Calculated properties

MACE-MPA-0 (machine-learned potential) gives Pt5Ta in C2/m (+3% biaxial strain parallel to (001), zero out-of-plane strain) a lowest optical phonon at the zone centre (negative if imaginary) of 67.38 cm⁻¹.